According to SevenNet-l3i5 (machine-learned potential), C2CsF2O6Rb5 in #6 has a unit-cell volume of 328.9 Å³, a number of atoms in the cell of 16 and a volume per atom of 20.55 Å³.
At the r²SCAN level, BCErNi in #129 shows a cell volume V of 93.68 Å³ and a number of atoms in the cell of 8.
At the PET-OMat-S (machine-learned potential) level, MnPbO3 in R-3 shows a cell volume (hexagonal axes, Z = 6) of 541.1 Å³ and a volume per atom of 18.04 Å³.
At the HSE level, LaPt4Zn in #65 shows a cell volume of 219.5 Å³ and a number of formula units Z of 2.
At the r²SCAN level, Cu2K4STe2 in #60 shows a cell volume of 1313 Å³ and a number of atoms in the cell of 36.
According to EAM (force field), Cu2MoPd5 in #69 has a unit cell volume of 465.9 Å³, a number of atoms in the cell of 32 and a volume per atom of 14.56 Å³.
At the r²SCAN level, Be3Hg2Te6Zn in #156 shows a unit cell volume of 332.1 Å³ and a number of atoms in the cell of 12.
According to GGA-PBEsol, CeNaS2 in #166 has a cell volume V (hexagonal axes, Z = 3) of 283.8 Å³.
According to r²SCAN+D3(BJ), RhTi8 in #139 has a unit cell volume of 289.2 Å³, a number of atoms in the cell of 18 and a volume per atom of 16.07 Å³.
According to GGA-PBEsol, BaCaSr4 in #123 has a unit cell volume of 303.3 Å³ and a number of formula units Z of 1.
According to GGA-PBEsol, Mo3O8Sr2 in #12 has a unit cell volume (Z = 2) of 340.2 Å³.
At the r²SCAN level, Sr2PbO4 in Pbam shows a volume of the unit cell of 219.5 Å³, a number of formula units Z of 2 and a volume per atom of 15.68 Å³.